Simulation summary

According to PBEsol, Hg₇Pd (Pmm2) has a conventional cell volume (8 atoms) of 186.8 Å³. According to r2SCAN+U, Ba2CuMoO6 (I4/mmm) has a unit cell volume (Z = 2) of 267.8 Å³. According to PBEsol, Cu₂AgPd (P4/mmm) has a unit cell volume of 53.92 Å³ and a number of atoms in the cell of 4. According to PBEsol, RhIr₂Sc₄ (R3̄m) has a unit cell volume (hexagonal axes) of 381.0 Å³ and a number of formula units Z of 3. At the PBEsol level, TiHf₂SiC₄ (P3m1) shows a unit cell volume of 108.7 Å³ and a number of atoms in the cell of 8. According to CHGNet 0.3.0 (machine-learned potential), hexagonal Gd2O3 (P-3m1) has a unit-cell volume (Z = 1) of 72.52 Å³. At the r2SCAN+D3(BJ) level, MgK₂GeO₄ (I4̄) shows a volume of the conventional unit cell of 242.5 Å³ and a number of atoms in the cell of 16. According to PET-OMat-S (machine-learned potential), FeLuNO (P4/mmm) has a conventional cell volume of 48.94 Å³, a number of formula units Z of 1 and a volume per atom of 12.23 Å³. At the revPBE level, Sn₂AlAgLi₄ (C2/m) shows a volume of the unit cell of 327.0 Å³ and a number of formula units Z of 2. At the PET-OMat-S (machine-learned potential) level, PtCs₂Cl₂Br₂ (Pmm2) shows a cell volume of 294.3 Å³ and a number of atoms in the cell of 7. At the PBE+U level, CrLiAsO₄ (Pnma) shows a cell volume (28 atoms) of 325.6 Å³. At the r2SCAN level, WTa₄GeB₂ (I4/mcm) shows a volume of the conventional unit cell of 443.5 Å³ and a number of atoms in the cell of 32.